Calculated properties

According to DFT (r2SCAN), orthorhombic ScNbB4 [Immm, #71] has an unscreened plasma frequency of 4.23 eV, an rms band velocity at the Fermi level of 7.10 ×10⁵ m/s, a λ × ρ0 of 20.5 ×10⁻¹⁶ Ω m², a min. plasma freq. of 4.14 eV, an ωp,max of 4.32 eV and a product of resistivity and electron mean free path along the most favourable axis of 20.0 ×10⁻¹⁶ Ω m². According to DFT (r2SCAN), monoclinic Zr6CP2 [C2/m, #12] has an unscreened plasma frequency of 2.90 eV, an rms band velocity at the Fermi level of 2.99 ×10⁵ m/s, a λ × ρ0 of 19.1 ×10⁻¹⁶ Ω m², a min. plasma freq. of 2.09 eV, an ωp,max of 3.86 eV and a product of resistivity and electron mean free path along the most favourable axis of 11.3 ×10⁻¹⁶ Ω m². According to DFT (r2SCAN), tetragonal TbRhSi3 [I4mm, #107] has an unscreened plasma frequency of 4.37 eV, an rms band velocity at the Fermi level of 6.51 ×10⁵ m/s, a λ × ρ0 of 17.8 ×10⁻¹⁶ Ω m², a min. plasma freq. of 3.99 eV, an ωp,max of 4.54 eV and a product of resistivity and electron mean free path along the most favourable axis of 17.1 ×10⁻¹⁶ Ω m². According to DFT (r2SCAN), cubic LiScPtAl [F-43m, #216] has an unscreened plasma frequency of 4.21 eV, an rms band velocity at the Fermi level of 3.87 ×10⁵ m/s and a λ × ρ0 of 11.2 ×10⁻¹⁶ Ω m². At the DFT (r2SCAN) level, tetragonal ScNbGe [P4/nmm, #129] shows an unscreened plasma frequency of 3.68 eV, an rms band velocity at the Fermi level of 4.74 ×10⁵ m/s, a λ × ρ0 of 19.0 ×10⁻¹⁶ Ω m², a min. plasma freq. of 2.75 eV, an ωp,max of 4.07 eV and a product of resistivity and electron mean free path along the most favourable axis of 16.6 ×10⁻¹⁶ Ω m². According to DFT (r2SCAN), rhombohedral ScHf [R-3m, #166] has an unscreened plasma frequency of 3.00 eV, an rms band velocity at the Fermi level of 2.84 ×10⁵ m/s, a λ × ρ0 of 16.4 ×10⁻¹⁶ Ω m², a min. plasma freq. of 1.09 eV, an ωp,max of 3.59 eV and a product of resistivity and electron mean free path along the most favourable axis of 11.6 ×10⁻¹⁶ Ω m². At the DFT (r2SCAN) level, orthorhombic LiLaGe2 [Pnma, #62] shows an unscreened plasma frequency of 2.01 eV, an rms band velocity at the Fermi level of 3.72 ×10⁵ m/s, a λ × ρ0 of 48.0 ×10⁻¹⁶ Ω m², a min. plasma freq. of 1.54 eV, an ωp,max of 2.63 eV and a product of resistivity and electron mean free path along the most favourable axis of 31.3 ×10⁻¹⁶ Ω m². According to DFT (r2SCAN), monoclinic Ba3Mg2Ag4 [C2/m, #12] has an unscreened plasma frequency of 3.27 eV, an rms band velocity at the Fermi level of 4.14 ×10⁵ m/s, a λ × ρ0 of 20.9 ×10⁻¹⁶ Ω m², a min. plasma freq. of 2.59 eV, an ωp,max of 3.75 eV and a product of resistivity and electron mean free path along the most favourable axis of 17.3 ×10⁻¹⁶ Ω m². According to r2SCAN+rVV10, Ba4Pt2I [R-3m] has an unscreened plasma frequency of 2.36 eV, an rms band velocity at the Fermi level of 4.36 ×10⁵ m/s, a λ × ρ0 of 39.4 ×10⁻¹⁶ Ω m², a min. plasma freq. of 1.19 eV, an ωp,max of 2.77 eV and a product of resistivity and electron mean free path along the most favourable axis of 29.4 ×10⁻¹⁶ Ω m². At the DFT (r2SCAN) level, Ti2TaAl [Cmcm] shows an unscreened plasma frequency of 2.75 eV, an rms band velocity at the Fermi level of 2.80 ×10⁵ m/s, a λ × ρ0 of 19.3 ×10⁻¹⁶ Ω m², a min. plasma freq. of 2.45 eV, an ωp,max of 3.02 eV and a product of resistivity and electron mean free path along the most favourable axis of 15.6 ×10⁻¹⁶ Ω m². According to DFT (r2SCAN), orthorhombic Sc2NiPt2 [Immm, #71] has an unscreened plasma frequency of 3.84 eV, an rms band velocity at the Fermi level of 3.23 ×10⁵ m/s, a λ × ρ0 of 12.2 ×10⁻¹⁶ Ω m², a min. plasma freq. of 3.03 eV, an ωp,max of 4.74 eV and a product of resistivity and electron mean free path along the most favourable axis of 8.22 ×10⁻¹⁶ Ω m². At the r2SCAN+U level, orthorhombic Sr3YMn2O8 [Amm2, #38] shows an unscreened plasma frequency of 2.36 eV, an rms band velocity at the Fermi level of 7.27 ×10⁵ m/s, a λ × ρ0 of 67.8 ×10⁻¹⁶ Ω m², a min. plasma freq. of 0.34 eV, an ωp,max of 3.00 eV and a product of resistivity and electron mean free path along the most favourable axis of 42.8 ×10⁻¹⁶ Ω m².